According to r2SCAN, the (11-20) surface of Zr2Mn3Ni (R-3m) has a surface energy of 1.96 J/m².
At the r2SCAN+rVV10 level, the (221) surface of rock-salt HgTe (Fm-3m) (remark: perhaps lowered by a distortion) shows a surface energy of 0.39 J/m².